Simulation summary

crystal & symmetry & method & result \\
\hline
La2LuO6Sc & P4/mmm, tetragonal & MACE-MPA-0 (machine-learned potential) & volume of the unit cell (10 atoms) 143.0 Å³; volume per atom 14.30 Å³ \\
Bi8Mo2O24TeW & P21, monoclinic & r²SCAN & volume of the unit cell (Z = 2) 987.8 Å³ \\
Li7Mn4O12Rh & C2, monoclinic & MACE-MPA-0 (machine-learned potential) & conventional cell volume (48 atoms) 442.5 Å³ \\
Ag11Al4Mg9 & Cmmm, orthorhombic & r²SCAN & cell volume (48 atoms) 856.8 Å³; volume per atom 17.85 Å³ \\
Co5Pd & P-6m2, hexagonal & PBEsol & unit-cell volume 67.19 Å³; number of formula units Z 1 \\
Al3InN2P2 & Cmm2, orthorhombic & PBEsol & unit cell volume 254.6 Å³; number of formula units Z 2 \\
PdTa2 & P4/nmm, tetragonal & r²SCAN & unit cell volume (6 atoms) 101.5 Å³ \\
NbRh & P63/mmc, hexagonal & PW91 & volume of the conventional unit cell (Z = 2) 72.97 Å³ \\
PtSeTe & P3m1 & rev-vdW-DF2 & unit cell volume 67.75 Å³; number of formula units Z 1 \\
CeCs2O3 & Cmc21, orthorhombic & r²SCAN+rVV10 & unit cell volume (24 atoms) 562.8 Å³; volume per atom 23.45 Å³ \\
FeSi-type MnSi & - & revPBE+D3 & volume of the unit cell (Z = 4) 88.08 Å³ \\
hcp Al & P63/mmc & EAM (force field) & cell volume 33.55 Å³; number of atoms in the cell 2 \\
CaCdSe4Zn2 & Pmm2, orthorhombic & r²SCAN & volume of the unit cell 215.9 Å³; number of formula units Z 1 \\
NiSn & P6/mmm, hexagonal & HSE06 & conventional cell volume (6 atoms) 101.4 Å³; volume per atom 16.90 Å³ \\
Cl5RbTl4 & R-3m, rhombohedral & r²SCAN+rVV10 & volume of the unit cell (hexagonal axes) 831.0 Å³; number of atoms in the cell 30 \\
Be4N3Na & Cmcm, orthorhombic & r²SCAN & volume of the unit cell 252.5 Å³; number of formula units Z 4 \\